Computed values

According to r2SCAN, Ca2Ni3Sn2 (space group Pmma) has a density of states at the Fermi energy of 0.56 per eV per atom.
At the r2SCAN level, La3Cu4Ga4 (space group Immm, orthorhombic) shows a density of states at the Fermi energy of 0.75 per eV per atom.
According to r2SCAN, L21 Ru2CrAl has a density of states at the Fermi energy of 0.72 per eV per atom.
At the r2SCAN level, Pt5AuSi (space group P4/mmm, tetragonal) shows a density of states at the Fermi energy of 0.66 per eV per atom.
According to r2SCAN, ZrCu (space group Cm, monoclinic) has a density of states at the Fermi energy of 0.88 per eV per atom.
At the r2SCAN level, LuNiH4 (space group Cmcm, orthorhombic) shows a density of states at the Fermi energy of 0.13 per eV per atom.
At the r2SCAN level, YScCu4 (space group Immm) shows a density of states at the Fermi energy of 0.57 per eV per atom.
At the r2SCAN level, YFe4B (space group P6/mmm) shows a density of states at the Fermi energy of 0.39 per eV per atom.
According to r2SCAN, Sc3Rh2Ga3Ge (space group P-62m, hexagonal) has a density of states at the Fermi energy of 0.51 per eV per atom.
At the r2SCAN level, ScMg2Pd9 (space group P4/mmm, tetragonal) shows a density of states at the Fermi energy of 0.96 per eV per atom.
According to r2SCAN, CrMn6GaN2 (space group P4/mmm, tetragonal) has a density of states at the Fermi energy of 0.32 per eV per atom.
At the r2SCAN level, Cu5Sn (space group C2, monoclinic) shows a density of states at the Fermi energy of 0.28 per eV per atom.
At the r2SCAN level, Y3Sc3ReTe2 (space group P-62m, hexagonal) shows a density of states at the Fermi energy of 0.66 per eV per atom.
According to r2SCAN, YSc2Au (space group Immm, orthorhombic) has a density of states at the Fermi energy of 0.83 per eV per atom.
At the r2SCAN level, Co5Pd (space group Cmmm, orthorhombic) shows a density of states at the Fermi energy of 0.88 per eV per atom.
According to r2SCAN, LaMg4Si2 (space group P42/mnm) has a density of states at the Fermi energy of 0.33 per eV per atom.